Formula  Symmetry  System  Functional  Remark  Result
Ga1 Ge1 Pt2 Sr1  P4/nmm  -  DFT (r2SCAN)  -  resistivity–mean free path product along the worst axis 21.7 ×10⁻¹⁶ Ω m²
lanthanum pentaphosphide  P2$_1$/m  -  DFT (r2SCAN)  -  average Bader charge of La 1.78 e; average Bader charge of P -0.36 e
NaLiCuOF2  P1  -  DFT (r2SCAN)  -  crystal density 4.03 g/cc; E$_{hull}$ (compound itself excluded from the hull) 147 meV atom⁻¹; cohesive energy E$_c$ 4.01 eV/atom; Fermi-level density of states 0.04 per eV per atom
Au1 La1 S1 Sb1  R$\bar{3}$m  -  r2SCAN+rVV10  -  principal EFG component V$_{zz}$ at the La site 1.88 ×10²¹ V/m²; La quadrupolar asymmetry parameter η$_Q$ 0.00; magnitude of the La quadrupole coupling constant 9.37 MHz; maximum lanthanum nuclear quadrupole resonance (NQR) frequency 2.01 MHz; principal EFG component V$_{zz}$ at the Sb site 19.0 ×10²¹ V/m²; Sb quadrupolar asymmetry parameter η$_Q$ 0.00
LiMn3Cl8  C2/m  -  r2SCAN+U+rVV10  -  3d-projected local density of states at the Fermi level per eV per manganese atom 0.57; 3p-projected local density of states at the Fermi level per eV per chlorine atom 0.40
AgZnGa2  C2/c  -  DFT (r2SCAN)  -  per-atom electron population of the occupied Ag(4d) states 9.8; silver 4d band centre (filled states only, Fermi level at zero) -5.41 eV; per-atom electron population of the occupied Zn(3d) states 10; zinc 3d band centre (filled states only, Fermi level at zero) -7.93 eV; per-atom electron population of the occupied Ga(4s) states 1.3; gallium 4s band centre (filled states only, Fermi level at zero) -6.21 eV
Hg3SeS2  Cc  -  r2SCAN+rVV10  -  single-crystal elastic constant C44 11.2 GPa; single-crystal elastic constant C55 11.1 GPa; single-crystal elastic constant C66 15.8 GPa; single-crystal elastic constant C15 6.4 GPa; single-crystal elastic constant C25 -6.3 GPa; single-crystal elastic constant C35 -0.2 GPa
MgCdPdO4  Imma  -  DFT (r2SCAN)  -  energy separation ΔE to the next valence band 0.00 eV
lanthanum ditelluride  C2/m  +0.75% uniaxial strain along [100]  DFT (r2SCAN)  doubtful  mean high-frequency relative permittivity 10.98; n$_{avg}$ (long-wavelength limit, mean over directions) 3.314
Fe1 O3 Sc1  P6$_3$/mmc  -  r2SCAN+U and HSE06  -  ν of the strongest IR band 319 cm^-1; maximum IR mode intensity 2475 km/mol; total integrated IR intensity 5182 km/mol; wavenumber of the highest-lying longitudinal polar phonon 721 cm^-1
O5 Pt2 Zn1  Pmn2$_1$  -  DFT (PBEsol)  -  volume 10.8 A^3/atom
Nb4 Sn3  I4/mmm  -  DFT (r2SCAN)  -  shear elastic modulus 72 GPa; E 186 GPa